Within r2SCAN, Ca₂VIr₃ in P6₃/mmc is found to have a ρλ product along the least favorable axis of 18.4 ×10⁻¹⁶ Ω m².
Within r2SCAN with HSE06 band edges, a sulfur antisite on the oxygen site in CaZnOS in P6₃mc is found to have a trap level Et − Ev (+/0) of 0.30 eV and a trap depth Ec − Et (+/0) of 3.74 eV.
WNiSi2 in Cm was studied in r2SCAN, where its average nearest-neighbor distance at the 13-coordinate W site equals 2.687 Å.
CsCl-type RuSi in Pm-3m was studied in WC, where its DOS within ~0.4 eV of EF equals 0.164 states/eV per atom.
Within HSE06+D3, PbBi₇O₈Cl₈ in P4mm is found to have a V/N of 18 Å^3/atom.
Within LDA, SrNiMn₂ in R3m (remark: not the ground state) is found to have a DOS within ~0.2 eV of EF of 1.170 states/eV per atom, an average Fermi velocity of 2.056 10⁵ m/s, an electron spin polarization in an energy window around EF of -57.66 % and a largest local magnetic moment (spin contribution) of 3.421 μB.
Within r2SCAN with HSE06 band edges, an aluminum antisite on the silicon site in hexagonal Al₄SiC₄ (Δμ at the growth limit of lowest defect ΔHf) is found to have an energy of defect formation with the Fermi level at the gap centre of 0.04 eV.
a film of Fm-3m ZrB₁₂(111) on P6₃/mcm Ta₅N₆(0001) was studied in r2SCAN+rVV10, where its work of interfacial separation equals 4.46 J m-2, its shortest interatomic distance across the interface equals 2.49 Å and its CPD equals 2.08 eV.
When unstrained AgGaSe2 (I-42d) is measured, the band gap is 1.8 eV. AgGaSe2 in P42/m (on the lattice of AuGaSe2) was studied in r2SCAN+rVV10, where its calculated Eg equals 2.4 eV.
Within HSE06, the SrSnS₃(100) surface in Pnma (S termination above Sr, from the bulk band edges) is found to have a surface electron affinity of 4.8 eV.
Within r2SCAN, CsNaTiO₃ in Cmcm is found to have an E_f of -2.6 eV/atom.
Y₈PTe₄S₃ in R-3m was studied in r2SCAN+rVV10, where its V/N equals 25 Å^3/atom.
Within r2SCAN+rVV10, Zn(AsF₆)₂ in P-1 is found to have a shear modulus of 19.2 GPa, a Young modulus of 47.2 GPa, a Poisson ratio of 0.23, a mass density of 4.19 g/cc, a B of 27.2 GPa and a universal anisotropy index (5G_V/GR + KV/KR − 6) of 0.54.
Ag₂Zn(CO₃)₂ in R-3 was studied in r2SCAN + SOC, where its r2SCAN-calculated gap including spin-orbit effects equals 1.81 eV.
Within r2SCAN+U+rVV10, CsTlMn₂Br₆ in C2/c is found to have a largest sphere-integrated spin magnetic moment of 4.40 μB and an energy of the lowest competing magnetic order relative to the lowest altermagnetic order of -0.2 meV per magnetic atom.
Within GFN1-xTB (tight binding), Mo3S3Se2Te in Cm (remark: doubtful: it relaxed to a cell whose proportions differ from the given one's by over 8%) is found to have a lowest zone-center optical phonon frequency (negative if imaginary) of 81.58 cm-1.